Calculated properties

When Ba2RhSb [Amm2] is calculated with r2SCAN+rVV10, the imaginary part of the interband dielectric function at 3 eV is 7.8 and the imaginary part of the interband dielectric function at 5 eV is 5.1.

When La2NiPdZn4 [Amm2] is calculated with r²SCAN, the imaginary part of the interband dielectric function at 0.5 eV is 52, the imaginary part of the interband dielectric function at 0.75 eV is 36, the imaginary part of the interband dielectric function at 1 eV is 28, the imaginary part of the interband dielectric function at 1.25 eV is 27, the imaginary part of the interband dielectric function at 1.5 eV is 23 and the imaginary part of the interband dielectric function at 2 eV is 25.

We ran r²SCAN on Ca2Cu3AgAl4 [P-4m2] and found that its imaginary part of the interband dielectric function at 0.5 eV is 103, its imaginary part of the interband dielectric function at 0.75 eV is 44, its imaginary part of the interband dielectric function at 1 eV is 23, its imaginary part of the interband dielectric function at 1.25 eV is 17, its imaginary part of the interband dielectric function at 1.5 eV is 15 and its imaginary part of the interband dielectric function at 2 eV is 11.

We ran r²SCAN on YIr2 [P63/mmc] and found that its imaginary part of the interband dielectric function at 0.5 eV is 78, its imaginary part of the interband dielectric function at 0.75 eV is 79, its imaginary part of the interband dielectric function at 1 eV is 62, its imaginary part of the interband dielectric function at 1.25 eV is 47, its imaginary part of the interband dielectric function at 1.5 eV is 35 and its imaginary part of the interband dielectric function at 2 eV is 34.

We ran r²SCAN on HfNb8B12 [Immm] and found that its imaginary part of the interband dielectric function at 3 eV is 16 and its imaginary part of the interband dielectric function at 5 eV is 12.

When HfRuZn11 [C2/m] is calculated with r²SCAN, the imaginary part of the interband dielectric function at 3 eV is 18 and the imaginary part of the interband dielectric function at 5 eV is 8.7.

When YPt6Cu [P4/mmm] is calculated with r²SCAN, the imaginary part of the interband dielectric function at 3 eV is 14 and the imaginary part of the interband dielectric function at 5 eV is 8.5.

When PdSn4 [P4/nbm] is calculated with r²SCAN, the imaginary part of the interband dielectric function at 0.5 eV is 88, the imaginary part of the interband dielectric function at 0.75 eV is 74, the imaginary part of the interband dielectric function at 1 eV is 77, the imaginary part of the interband dielectric function at 1.25 eV is 64, the imaginary part of the interband dielectric function at 1.5 eV is 47 and the imaginary part of the interband dielectric function at 2 eV is 24.